Simulation summary

Bi12RuO20 (space group I23) by r²SCAN -> energy of the next band above the CBM at the same k-point, relative to the CBM 0.00 eV, smallest separation ΔE_min to the next band for near-edge hole states 0.00 eV, hole effective mass in the lightest direction 7.65 m0, highest hole effective mass in any crystal direction 7.65 m0, abs(Ev↑ − Ev↓) 0.00 eV, separation ΔE between the top valence band and the next lower band at the hole band edge 0.08 eV